First-principles data

We ran r²SCAN+rVV10 shifted to the HSE06 gap on BaSr2Po3 in P-3m1 and found that its calculated energy difference ΔE (absorption onset minus band gap) is 0.41 eV, its threshold energy for direct absorption of 10 per micrometer is 2.67 eV, its optical absorption coefficient for vertical transitions at a wavelength of 589 nm is 0.00 per μm and its theoretical maximum power conversion efficiency of a 0.5 μm thick solar cell from direct absorption is 10.2 %.

When Na2TlSnBr6 in R3 is calculated with r²SCAN+rVV10 shifted to the HSE06 gap, the calculated energy difference ΔE (absorption onset minus band gap) is 0.15 eV, the threshold energy for direct absorption of 10 per micrometer is 0.77 eV, the optical absorption coefficient for vertical transitions at a wavelength of 589 nm is 1.7 per μm and the theoretical maximum power conversion efficiency of a 0.5 μm thick solar cell from direct absorption is 7.0 %.

When Na3AgPu2Se6 in C2/m is calculated with r²SCAN+rVV10 shifted to the HSE06 gap, the calculated energy difference ΔE (absorption onset minus band gap) is 0.17 eV, the threshold energy for direct absorption of 10 per micrometer is 1.07 eV, the optical absorption coefficient for vertical transitions at a wavelength of 589 nm is 12 per μm and the theoretical maximum power conversion efficiency of a 0.5 μm thick solar cell from direct absorption is 24.0 %.

We ran r²SCAN+U shifted to the HSE06 gap on tetragonal LiNiPdF<sub>6</sub> in P4<sub>2</sub>nm, #102 and found that its calculated energy difference ΔE (absorption onset minus band gap) is 0.06 eV, its threshold energy for direct absorption of 10 per micrometer is 3.32 eV, its optical absorption coefficient for vertical transitions at a wavelength of 589 nm is 0.00 per μm and its theoretical maximum power conversion efficiency of a 0.5 μm thick solar cell from direct absorption is 4.4 %.

When orthorhombic TlFeBr<sub>4</sub> in Pnna, #52 is calculated with r²SCAN+U+rVV10 shifted to the HSE06 gap, the calculated energy difference ΔE (absorption onset minus band gap) is 0.08 eV, the threshold energy for direct absorption of 10 per micrometer is 2.84 eV, the optical absorption coefficient for vertical transitions at a wavelength of 589 nm is 0.00 per μm and the theoretical maximum power conversion efficiency of a 0.5 μm thick solar cell from direct absorption is 8.2 %.

When orthorhombic Ag<sub>2</sub>PdBr<sub>2</sub>Cl<sub>2</sub> in Cmce, #64 is calculated with r²SCAN+rVV10 shifted to the HSE06 gap, the calculated energy difference ΔE (absorption onset minus band gap) is 0.22 eV, the threshold energy for direct absorption of 10 per micrometer is 3.04 eV, the optical absorption coefficient for vertical transitions at a wavelength of 589 nm is 0.17 per μm and the theoretical maximum power conversion efficiency of a 0.5 μm thick solar cell from direct absorption is 16.8 %.

When Bi2PoO4Se in P4/mmm is calculated with r²SCAN shifted to the HSE06 gap, the calculated energy difference ΔE (absorption onset minus band gap) is 0.88 eV, the threshold energy for direct absorption of 10 per micrometer is 2.40 eV, the optical absorption coefficient for vertical transitions at a wavelength of 589 nm is 0.48 per μm and the theoretical maximum power conversion efficiency of a 0.5 μm thick solar cell from direct absorption is 10.2 %.

When tetragonal YbAtF in P4/nmm, #129 is calculated with r²SCAN+rVV10 shifted to the HSE06 gap, the calculated energy difference ΔE (absorption onset minus band gap) is 0.63 eV, the threshold energy for direct absorption of 10 per micrometer is 3.79 eV, the optical absorption coefficient for vertical transitions at a wavelength of 589 nm is 0.00 per μm and the theoretical maximum power conversion efficiency of a 0.5 μm thick solar cell from direct absorption is 4.7 %.